Calculated properties

GaAlTe3 [Cc]; r²SCAN+rVV10 and r²SCAN; largest longitudinal piezoelectric stress constant: 0.15 C m⁻²; effective d33 along the optimum direction: 2.6 pC/N; maximum shear piezoelectric coefficient d: 6.6 pC/N; abs(dh): 2.0 pC/N; maximum g33 over all directions: 27.5 mV m/N; maximum thickness-mode electromechanical coupling coefficient k_t²: 0.3 %
diamond cubic Si, complex of Ga at a substitutional site and a native Si interstitial; HSE06 hybrid DFT (remark: Ga_Si–Si_i(+1) has rearranged away from the named sites); binding energy of the complex for Fermi level at the valence band maximum (positive = bound): 1.76 eV; binding energy of the complex for Fermi level in the middle of the gap (positive = bound): 1.76 eV; binding energy of the complex for Fermi level at the conduction band minimum (positive = bound): 0.74 eV; binding energy of the complex for neutral pair from neutral constituents (positive = bound): 1.93 eV
CaLa₂Cu₂ intermetallic [P4/mbm]; r2SCAN meta-GGA; 3d-projected local density of states at the Fermi level per eV per calcium atom: 0.69; 5d-projected local density of states at the Fermi level per eV per lanthanum atom: 1.48; 4f-projected local density of states at the Fermi level per eV per lanthanum atom: 0.14; 3d-projected local density of states at the Fermi level per eV per copper atom: 0.071
barium vanadium oxide (Ba₈V₇O₂₂) [C2/m]; r²SCAN+U; root-mean-square displacement of oxygen atoms along a at 298 K: 0.109 Å; root-mean-square displacement of oxygen atoms along b at 298 K: 0.118 Å; square root of the c-axis mean-square displacement (MSD) of O at 298 K: 0.098 Å